Calculated properties

| crystal | symmetry | system | functional | lattice thermal conductivity along c at 300 K by the Boltzmann equation in HSE06 [W/(m K)] |
|---|---|---|---|---|
| Sn₂CuIr₃Ta₃NaSb₂ | #160 | temperature: 300 | DFT-HSE06 | 2.73 |
| Sr₆ScGaB₆O₁₈ | #148 | temperature: 300 | DFT-HSE06 | 2.54 |